1. BiZrCl2 [P-1]: r²SCAN+rVV10 hole mass (at 2° from a) 0.38 m_e, hole mass (at 3° from the normal to the ac plane) 2.2 m_e, hole mass (at 11° from c) 7.2 m_e
2. Rb₂AgNbS₄ (rubidium silver niobium sulfide) [Fddd], fluorine incorporated on the sulfur sublattice (F_S), optimal growth conditions for forming the defect: r²SCAN+rVV10 with HSE06 band edges formation energy with Fermi level at valence band top (charge +1) 0.13 eV, formation energy with Fermi level at valence band top (charge 0) 1.90 eV, formation energy with Fermi level at valence band top (charge -1) 4.56 eV
3. Co-Fe compound Co₇Fe [Imm2]: PBEsol+DMFT theoretical band gap 0.00 eV
4. gallium monochloride [C2/m]: B3LYP theoretical band gap 1.68 eV
5. Ti3Nb3Si4 [Amm2]: r2SCAN resistivity times mean free path along worst axis 36.7 ×10⁻¹⁶ Ω m²
6. GaAl4Sb5 [Imm2]: r²SCAN+rVV10 field gradient Vzz (Ga) 0.049 ×10²¹ V/m², field gradient's asymmetry (Ga) 0.59, quadrupole coupling size (Ga) 0.203 MHz, highest NQR line (Ga) 0.107 MHz
7. Ti-Ni-Ag compound Ti₂NiAg [P4/mmm]: AM05 (remark: doubtful: it includes the strain energy of another functional's geometry) formation energy -0.15 eV per atom
8. film of antiperovskite K₃AuO(110) on rhombohedral Sb₂Te₃(0001): r²SCAN+rVV10 work of separation 0.326 J/m², shortest distance across 3.36 Å, interface dipole -2.40 eV
9. Sr-Cu-Ga compound Sr₃Cu₂Ga₄ [C2/m]: r2SCAN (remark: metallic, and in good metals electrons carry most of the heat) bulk over shear modulus 2.19, longitudinal sound speed 3.83 km/s, transverse sound speed 2.04 km/s, mean sound speed 2.28 km/s, Debye temperature 236 K, minimum lattice thermal conductivity 0.53 W/(m K)
10. La-Co-Pt compound La₄CoPt₃ [Pmm2]: r2SCAN electrons per atom (filled shells, Co 3d) 7.9, band centre from the Fermi level (filled shells, Co 3d) -1.56 eV
11. wurtzite beryllium selenide [P6₃mc], +1.5% [1-100]/[11-20] shear strain: PBEsol lowest optical phonon at the zone centre (negative if imaginary) 93.93 cm⁻¹, mean lattice thermal conductivity at 300 K 88.37 W/(m K), lattice thermal conductivity across the c axis at 300 K 89.51 W/(m K), lattice thermal conductivity along the c axis at 300 K 86.09 W/(m K), mean lattice thermal conductivity at 300 K with a single isotope of each element 199.9 W/(m K)
12. kyawthuite (bismuth antimonate), oxygen interstitial (Oᵢ): r²SCAN with HSE06 band edges zero phonon line (hole capture at charge -2) 2.34 eV, relaxation energy (hole capture at charge -2) 1.19 eV, mean phonon energy (hole capture at charge -2) 30 meV, lower bound on the Huang Rhys factor (hole capture at charge -2) 39.3, classical barrier to nonradiative capture (hole capture at charge -2) 0.28 eV, emission peak if radiative (hole capture at charge -2) 1.16 eV
13. Lu-Au compound LuAu₂ [I4/mmm]: r2SCAN field gradient Vzz (Lu) -0.95 ×10²¹ V/m², field gradient's asymmetry (Lu) 0.00, quadrupole coupling size (Lu) 80.3 MHz, highest NQR line (Lu) 17.2 MHz
14. Ca3Pt4Si2 [C2/m], (010) surface, 4.2 Å film: rMS-RPBEl (remark: doubtful: it includes the strain energy of another functional's geometry) surface energy 1.00 J/m²
15. Nb-W compound NbW [Fd-3m]: r2SCAN bulk modulus 245 GPa
16. LaRhPO [P4/nmm]: HSE06 sizes of the largest moments within atomic spheres (Rh) 0.33 μB